First-principles data

Within HSE06+D3(BJ), Bi2S2Te (space group C2/m) is found to have a unit cell volume (10 atoms) of 271.9 Å³. NaCaBiSnTe4 (space group Pmmm) was studied in r²SCAN+rVV10, where its unit cell volume equals 251.4 Å³, its number of atoms in the cell equals 8 and its volume per atom equals 31.42 Å³. K2AuC6 (space group P-3m1) was studied in r²SCAN+rVV10, where its unit cell volume (9 atoms) equals 152.8 Å³. Within PET-OMat-S (machine-learned potential), In2BiSe (space group R-3m) is found to have a unit cell volume (hexagonal axes, Z = 3) of 345.3 Å³. Within LDA, Ni3Pt (space group Fm-3m) (remark: doubtful) is found to have a unit cell volume (16 atoms) of 181.5 Å³. Within SevenNet-l3i5 (machine-learned potential), Fe6GaSi (space group P-6m2) is found to have a unit cell volume (Z = 1) of 93.06 Å³. Within r²SCAN, TiMnRhGe (space group F-43m) is found to have a unit cell volume (16 atoms) of 209.8 Å³. Ge2SeTe (space group Pm) was studied in rev-vdW-DF2, where its unit cell volume equals 215.5 Å³ and its number of formula units Z equals 2. Within HSE06, Pt6Te5S (space group R32) is found to have a unit cell volume (hexagonal axes) of 747.2 Å³ and a number of atoms in the cell of 36. Cs2TiCl4IBr (space group I4mm) was studied in PBEsol, where its unit cell volume (Z = 2) equals 579.1 Å³. Within r²SCAN+rVV10, PtMoO5 (space group P21) is found to have a unit cell volume (Z = 4) of 313.0 Å³ and a volume per atom of 11.18 Å³. Within LDA, lead monoxide (space group P4/nmm) is found to have a unit cell volume of 75.18 Å³, a number of atoms in the cell of 4 and a volume per atom of 18.80 Å³.